Simulation summary

Crystal, Symmetry, Case, Method, Result
Ir1 Nb1 Sr1, P4/nmm, "Hf at the Nb position (Hf_Nb), 1 in 8", OFR2, density of electronic states g(E) within roughly 0.4 eV on either side of the Fermi level 0.818 states/eV per atom
K2 O12 Sr1 V4, P4/nbm, at 300 K, r2SCAN meta-GGA, median velocity of the phonons responsible for heat conduction 1.9 km s⁻¹
K1 S1 Sc1 Se1, R3m, at 600 K, r2SCAN meta-GGA, wavenumber below which vibrational modes carry 50% of the heat current 75 cm⁻¹; wavenumber below which vibrational modes carry 90% of the heat current 164 cm⁻¹
Na2Co(SeO4)2·2H2O, P-1, -, r2SCAN+U, average Na vibrational frequency ωav 158 cm⁻¹; average Co vibrational frequency ωav 198 cm⁻¹; average H vibrational frequency ωav 1695 cm⁻¹; average Se vibrational frequency ωav 334 cm⁻¹; average O vibrational frequency ωav 442 cm⁻¹